{"compound": "Mg2SeS", "space_group": "I-42d", "method": "DFT-r2SCAN", "vibrational free energy (50 K) [meV/atom]": 40, "vibrational free energy (100 K) [meV/atom]": 38, "vibrational free energy (200 K) [meV/atom]": 22, "vibrational free energy (298 K) [meV/atom]": -3, "vibrational free energy (600 K) [meV/atom]": -120, "vibrational free energy (1000 K) [meV/atom]": -335}
{"compound": "Y2ScSbO7", "space_group": "Imma, No. 74", "method": "DFT-r2SCAN", "vibrational free energy (50 K) [meV/atom]": 66, "vibrational free energy (100 K) [meV/atom]": 65, "vibrational free energy (200 K) [meV/atom]": 56, "vibrational free energy (298 K) [meV/atom]": 40, "vibrational free energy (600 K) [meV/atom]": -46, "vibrational free energy (1000 K) [meV/atom]": -215}
{"compound": "BiSb3Te6", "space_group": "R-3m, No. 166", "method": "r2SCAN+rVV10", "vibrational free energy (50 K) [meV/atom]": 14, "vibrational free energy (100 K) [meV/atom]": 5, "vibrational free energy (200 K) [meV/atom]": -29, "vibrational free energy (298 K) [meV/atom]": -74, "vibrational free energy (600 K) [meV/atom]": -259, "vibrational free energy (1000 K) [meV/atom]": -564}
{"compound": "NaInGe2O6 pyroxene", "method": "DFT-r2SCAN", "vibrational free energy (50 K) [meV/atom]": 69, "vibrational free energy (100 K) [meV/atom]": 67, "vibrational free energy (200 K) [meV/atom]": 58, "vibrational free energy (298 K) [meV/atom]": 40, "vibrational free energy (600 K) [meV/atom]": -48, "vibrational free energy (1000 K) [meV/atom]": -220}
{"compound": "GaGeSb", "space_group": "P-3m1, No. 164", "method": "r2SCAN+rVV10", "vibrational free energy (50 K) [meV/atom]": 28, "vibrational free energy (100 K) [meV/atom]": 23, "vibrational free energy (200 K) [meV/atom]": 1, "vibrational free energy (298 K) [meV/atom]": -32, "vibrational free energy (600 K) [meV/atom]": -176, "vibrational free energy (1000 K) [meV/atom]": -426}
{"compound": "Ba2CoF6", "space_group": "Cmce, No. 64", "method": "r2SCAN+U", "vibrational free energy (50 K) [meV/atom]": 38, "vibrational free energy (100 K) [meV/atom]": 35, "vibrational free energy (200 K) [meV/atom]": 20, "vibrational free energy (298 K) [meV/atom]": -6, "vibrational free energy (600 K) [meV/atom]": -127, "vibrational free energy (1000 K) [meV/atom]": -346}
{"compound": "CaNb3O8", "space_group": "Cm", "method": "DFT-r2SCAN", "vibrational free energy (50 K) [meV/atom]": 65, "vibrational free energy (100 K) [meV/atom]": 63, "vibrational free energy (200 K) [meV/atom]": 54, "vibrational free energy (298 K) [meV/atom]": 37, "vibrational free energy (600 K) [meV/atom]": -50, "vibrational free energy (1000 K) [meV/atom]": -222}
{"compound": "Sr2HfS4", "space_group": "Pbam, No. 55", "method": "r2SCAN+rVV10", "vibrational free energy (50 K) [meV/atom]": 34, "vibrational free energy (100 K) [meV/atom]": 30, "vibrational free energy (200 K) [meV/atom]": 12, "vibrational free energy (298 K) [meV/atom]": -17, "vibrational free energy (600 K) [meV/atom]": -147, "vibrational free energy (1000 K) [meV/atom]": -379}
{"compound": "MgHgZn2S4", "space_group": "I-42m", "method": "DFT-r2SCAN", "vibrational free energy (50 K) [meV/atom]": 37, "vibrational free energy (100 K) [meV/atom]": 33, "vibrational free energy (200 K) [meV/atom]": 15, "vibrational free energy (298 K) [meV/atom]": -13, "vibrational free energy (600 K) [meV/atom]": -141, "vibrational free energy (1000 K) [meV/atom]": -370}
{"compound": "Mg3MnS4", "space_group": "P2/c", "method": "DFT-r2SCAN", "vibrational free energy (50 K) [meV/atom]": 40, "vibrational free energy (100 K) [meV/atom]": 38, "vibrational free energy (200 K) [meV/atom]": 25, "vibrational free energy (298 K) [meV/atom]": 1, "vibrational free energy (600 K) [meV/atom]": -111, "vibrational free energy (1000 K) [meV/atom]": -320}
{"compound": "KLi6IrO6", "space_group": "R-3m, No. 166", "method": "DFT-r2SCAN", "vibrational free energy (50 K) [meV/atom]": 75, "vibrational free energy (100 K) [meV/atom]": 74, "vibrational free energy (200 K) [meV/atom]": 68, "vibrational free energy (298 K) [meV/atom]": 55, "vibrational free energy (600 K) [meV/atom]": -18, "vibrational free energy (1000 K) [meV/atom]": -170}
{"compound": "full-Heusler Ni2HfSn", "space_group": "Fm-3m", "method": "DFT-r2SCAN", "vibrational free energy (50 K) [meV/atom]": 23, "vibrational free energy (100 K) [meV/atom]": 18, "vibrational free energy (200 K) [meV/atom]": -6, "vibrational free energy (298 K) [meV/atom]": -41, "vibrational free energy (600 K) [meV/atom]": -193, "vibrational free energy (1000 K) [meV/atom]": -455}
{"compound": "silver pyrosulfate (Ag2S2O7)", "space_group": "P-1, No. 2", "method": "DFT-r2SCAN", "vibrational free energy (50 K) [meV/atom]": 82, "vibrational free energy (100 K) [meV/atom]": 78, "vibrational free energy (200 K) [meV/atom]": 64, "vibrational free energy (298 K) [meV/atom]": 42, "vibrational free energy (600 K) [meV/atom]": -58, "vibrational free energy (1000 K) [meV/atom]": -242}
{"compound": "MgMnSbO6", "space_group": "P-31c, No. 163", "method": "r2SCAN+U", "vibrational free energy (50 K) [meV/atom]": 71, "vibrational free energy (100 K) [meV/atom]": 70, "vibrational free energy (200 K) [meV/atom]": 62, "vibrational free energy (298 K) [meV/atom]": 48, "vibrational free energy (600 K) [meV/atom]": -30, "vibrational free energy (1000 K) [meV/atom]": -189}
{"compound": "MgAuF5", "space_group": "P-1, No. 2", "method": "DFT-r2SCAN", "vibrational free energy (50 K) [meV/atom]": 54, "vibrational free energy (100 K) [meV/atom]": 52, "vibrational free energy (200 K) [meV/atom]": 38, "vibrational free energy (298 K) [meV/atom]": 16, "vibrational free energy (600 K) [meV/atom]": -89, "vibrational free energy (1000 K) [meV/atom]": -284}
{"compound": "NaLaCoWO6", "space_group": "P2_1, No. 4", "method": "r2SCAN+U", "vibrational free energy (50 K) [meV/atom]": 60, "vibrational free energy (100 K) [meV/atom]": 58, "vibrational free energy (200 K) [meV/atom]": 47, "vibrational free energy (298 K) [meV/atom]": 28, "vibrational free energy (600 K) [meV/atom]": -68, "vibrational free energy (1000 K) [meV/atom]": -252}
{"compound": "Bi2ScInO6", "space_group": "R3, No. 146", "method": "DFT-r2SCAN", "vibrational free energy (50 K) [meV/atom]": 53, "vibrational free energy (100 K) [meV/atom]": 51, "vibrational free energy (200 K) [meV/atom]": 38, "vibrational free energy (298 K) [meV/atom]": 17, "vibrational free energy (600 K) [meV/atom]": -86, "vibrational free energy (1000 K) [meV/atom]": -280}
{"compound": "CsPbF3", "space_group": "R3c", "method": "DFT-r2SCAN", "vibrational free energy (50 K) [meV/atom]": 22, "vibrational free energy (100 K) [meV/atom]": 14, "vibrational free energy (200 K) [meV/atom]": -15, "vibrational free energy (298 K) [meV/atom]": -55, "vibrational free energy (600 K) [meV/atom]": -222, "vibrational free energy (1000 K) [meV/atom]": -503}
{"compound": "lithium propionate (C3H5LiO2)", "space_group": "P2_1/c, No. 14", "method": "r2SCAN+rVV10", "vibrational free energy (50 K) [meV/atom]": 204, "vibrational free energy (100 K) [meV/atom]": 203, "vibrational free energy (200 K) [meV/atom]": 197, "vibrational free energy (298 K) [meV/atom]": 187, "vibrational free energy (600 K) [meV/atom]": 136, "vibrational free energy (1000 K) [meV/atom]": 32}
{"compound": "KSmPdO3", "space_group": "C2/m, No. 12", "method": "DFT-r2SCAN", "vibrational free energy (50 K) [meV/atom]": 50, "vibrational free energy (100 K) [meV/atom]": 48, "vibrational free energy (200 K) [meV/atom]": 34, "vibrational free energy (298 K) [meV/atom]": 12, "vibrational free energy (600 K) [meV/atom]": -95, "vibrational free energy (1000 K) [meV/atom]": -295}
{"compound": "silica (SiO2)", "space_group": "C222, No. 21", "method": "DFT-r2SCAN", "vibrational free energy (50 K) [meV/atom]": 105, "vibrational free energy (100 K) [meV/atom]": 103, "vibrational free energy (200 K) [meV/atom]": 96, "vibrational free energy (298 K) [meV/atom]": 84, "vibrational free energy (600 K) [meV/atom]": 16, "vibrational free energy (1000 K) [meV/atom]": -122}
{"compound": "Zr2V3Ru", "space_group": "P6_3/mmc, No. 194", "method": "DFT-r2SCAN", "vibrational free energy (50 K) [meV/atom]": 35, "vibrational free energy (100 K) [meV/atom]": 32, "vibrational free energy (200 K) [meV/atom]": 17, "vibrational free energy (298 K) [meV/atom]": -8, "vibrational free energy (600 K) [meV/atom]": -129, "vibrational free energy (1000 K) [meV/atom]": -349}
{"compound": "BaAuAs", "space_group": "P6_3/mmc, No. 194", "method": "r2SCAN+rVV10", "vibrational free energy (50 K) [meV/atom]": 17, "vibrational free energy (100 K) [meV/atom]": 9, "vibrational free energy (200 K) [meV/atom]": -22, "vibrational free energy (298 K) [meV/atom]": -64, "vibrational free energy (600 K) [meV/atom]": -239, "vibrational free energy (1000 K) [meV/atom]": -531}
{"compound": "RbNF6", "space_group": "R-3", "method": "DFT-r2SCAN", "vibrational free energy (50 K) [meV/atom]": 58, "vibrational free energy (100 K) [meV/atom]": 54, "vibrational free energy (200 K) [meV/atom]": 37, "vibrational free energy (298 K) [meV/atom]": 14, "vibrational free energy (600 K) [meV/atom]": -97, "vibrational free energy (1000 K) [meV/atom]": -300}
{"compound": "LiNd2HO3", "space_group": "Immm, No. 71", "method": "DFT-r2SCAN", "vibrational free energy (50 K) [meV/atom]": 77, "vibrational free energy (100 K) [meV/atom]": 76, "vibrational free energy (200 K) [meV/atom]": 67, "vibrational free energy (298 K) [meV/atom]": 50, "vibrational free energy (600 K) [meV/atom]": -35, "vibrational free energy (1000 K) [meV/atom]": -200}
{"compound": "CsCdAuS2", "space_group": "Cmme, No. 67", "method": "r2SCAN+rVV10", "vibrational free energy (50 K) [meV/atom]": 23, "vibrational free energy (100 K) [meV/atom]": 15, "vibrational free energy (200 K) [meV/atom]": -14, "vibrational free energy (298 K) [meV/atom]": -55, "vibrational free energy (600 K) [meV/atom]": -222, "vibrational free energy (1000 K) [meV/atom]": -504}
{"compound": "InGeTe3", "space_group": "R-3", "method": "r2SCAN+rVV10", "vibrational free energy (50 K) [meV/atom]": 20, "vibrational free energy (100 K) [meV/atom]": 12, "vibrational free energy (200 K) [meV/atom]": -17, "vibrational free energy (298 K) [meV/atom]": -57, "vibrational free energy (600 K) [meV/atom]": -225, "vibrational free energy (1000 K) [meV/atom]": -508}
{"compound": "mullite-type LaMn2O5", "method": "r2SCAN+U", "vibrational free energy (50 K) [meV/atom]": 69, "vibrational free energy (100 K) [meV/atom]": 67, "vibrational free energy (200 K) [meV/atom]": 60, "vibrational free energy (298 K) [meV/atom]": 46, "vibrational free energy (600 K) [meV/atom]": -34, "vibrational free energy (1000 K) [meV/atom]": -196}
{"compound": "Rb2KH3", "space_group": "Immm, No. 71", "method": "r2SCAN+rVV10", "vibrational free energy (50 K) [meV/atom]": 61, "vibrational free energy (100 K) [meV/atom]": 56, "vibrational free energy (200 K) [meV/atom]": 37, "vibrational free energy (298 K) [meV/atom]": 11, "vibrational free energy (600 K) [meV/atom]": -105, "vibrational free energy (1000 K) [meV/atom]": -314}
{"compound": "RbSn4S8", "space_group": "C2/m", "method": "r2SCAN+rVV10", "vibrational free energy (50 K) [meV/atom]": 33, "vibrational free energy (100 K) [meV/atom]": 29, "vibrational free energy (200 K) [meV/atom]": 10, "vibrational free energy (298 K) [meV/atom]": -20, "vibrational free energy (600 K) [meV/atom]": -153, "vibrational free energy (1000 K) [meV/atom]": -389}
{"compound": "HfTiN2", "space_group": "P4/mmm", "method": "DFT-r2SCAN", "vibrational free energy (50 K) [meV/atom]": 64, "vibrational free energy (100 K) [meV/atom]": 62, "vibrational free energy (200 K) [meV/atom]": 53, "vibrational free energy (298 K) [meV/atom]": 36, "vibrational free energy (600 K) [meV/atom]": -52, "vibrational free energy (1000 K) [meV/atom]": -224}
{"compound": "Sr2ZnUO6", "space_group": "P21/c", "method": "DFT-r2SCAN", "vibrational free energy (50 K) [meV/atom]": 51, "vibrational free energy (100 K) [meV/atom]": 48, "vibrational free energy (200 K) [meV/atom]": 35, "vibrational free energy (298 K) [meV/atom]": 13, "vibrational free energy (600 K) [meV/atom]": -93, "vibrational free energy (1000 K) [meV/atom]": -292}